Task: estimate the r²SCAN+U+rVV10 result for CsRbCuBr₄ (P2₁).
Answer: Neel temperature 4.0 K, mean field temperature 5.5 K, Curie Weiss temperature -2.1 K, magnon bandwidth 3.6 meV, fastest magnon speed 1.6 km/s and slowest magnon speed 0.88 km/s

Q: What does r²SCAN+U give for Cu₂NiAsO₆ (C2/c)?
A: The Neel temperature is 36 K, the mean field temperature is 187 K and the Curie Weiss temperature is -174 K.

Q: What does r²SCAN give for Ba₃Fe₂MoO₉ (P3̄m1)?
A: The Neel temperature is 466 K, the mean field temperature is 938 K, the Curie Weiss temperature is -947 K, the magnon bandwidth is 103 meV, the fastest magnon speed is 38 km/s and the slowest magnon speed is 16 km/s.
Experimentally, Ba3Fe2MoO9 (hexagonal perovskite, P63/mmc) has a Néel temperature of 160 K.

Task: estimate the r²SCAN result for O3-LiTiS₂.
Answer: Neel temperature 211 K, mean field temperature 540 K, Curie Weiss temperature 511 K and magnon bandwidth 536 meV

Task: estimate the r²SCAN+U result for Cr₂O(PO₄) (C2/c).
Answer: Neel temperature 142 K, mean field temperature 399 K, Curie Weiss temperature -378 K, magnon bandwidth 61 meV, fastest magnon speed 16 km/s and slowest magnon speed 6.7 km/s

Task: estimate the r²SCAN+U result for LiNi(CO₃)(SO₄) (P2₁).
Answer: Neel temperature 18 K, mean field temperature 46 K, Curie Weiss temperature -17 K and magnon bandwidth 31 meV

Q: What does r²SCAN give for KMn(SeO₄)₂ (P1̄)?
A: The Neel temperature is 6.1 K, the mean field temperature is 13 K, the Curie Weiss temperature is -1.5 K, the magnon bandwidth is 2.5 meV and the fastest magnon speed is 0.82 km/s.

Q: What does r²SCAN+U give for Ba₂Ni(PO₄)₂ (P2₁/c)?
A: The Neel temperature is 3.8 K, the mean field temperature is 6.6 K, the Curie Weiss temperature is -7.0 K, the magnon bandwidth is 1.8 meV, the fastest magnon speed is 1.1 km/s and the slowest magnon speed is 0.40 km/s.